Computed values

| Formula | Space group | Functional | Result |
|---|---|---|---|
| Cs2MoIO4F5 | Cmc21 | DFT-r2SCAN | cell volume V 1000 Å³; number of atoms in the cell 52 |
| Sr2CuGa | R3m | optB86b-vdW | unit cell volume (hexagonal axes, 12 atoms) 386.6 Å³ |
| SnHfGeS4 | Pnma, orthorhombic | r²SCAN+rVV10 | conventional cell volume (28 atoms) 649.6 Å³ |
| Be3SiO | C2/c, monoclinic | r²SCAN+rVV10 | unit-cell volume 689.4 Å³; number of formula units Z 12 |
| NiTeO4 | P21/c, monoclinic | PBE+U | unit cell volume (12 atoms) 137.3 Å³ |
| Mg6ZnGa2 | Immm | DFT-r2SCAN | cell volume V 400.9 Å³; number of formula units Z 2 |
| ordered In0.25Ga0.5Al0.25As | Pmm2, orthorhombic | DFT-PBEsol | cell volume (8 atoms) 192.0 Å³ |
| AlGa7P8 | P-4m2, tetragonal | PET-OMat-S (machine-learned potential) | conventional cell volume 333.9 Å³; number of formula units Z 1 |
| Tl2SnF6 | P-3m1 | CHGNet 0.3.0 (machine-learned potential) | unit cell volume (9 atoms) 168.1 Å³; volume per atom 18.68 Å³ |
| Ag2TaNbO6 | R3 | DFT (LDA) | cell volume (hexagonal axes, 30 atoms) 349.6 Å³ |
| Ru2CoY2 | Immm, orthorhombic | MACE-MPA-0 (machine-learned potential) | cell volume 197.5 Å³; number of atoms in the cell 10; volume per atom 19.75 Å³ |
| wolframite-type MgWO4 | P2/c | DFT-PBEsol | unit cell volume (12 atoms) 131.3 Å³ |